First-principles data

With r2SCAN meta-GGA, we obtain for Cd5Mg2Te7 (cadmium magnesium telluride) in #160 (under uniaxial strain of -2.4% in the [0001] direction, other dimensions fixed) a calculated min. direct gap of 1.550 eV.
Calculations on sodium hydroselenide in #11 with BEEF-vdW yield an average volume per atom of 20.2 Å^3/atom.